Computed values

Ba3Si6O12N2 (P-3); r2SCAN; electron density of states mass: 0.52 m_e; effective density of conduction states at 300 K: 9.4e+18 per cm³; distance to the next conduction band: 1.31 eV; hole mass: 3.0 m_e; hole density of states mass: 3.2 m_e; effective density of valence states at 300 K: 1.4e+20 per cm³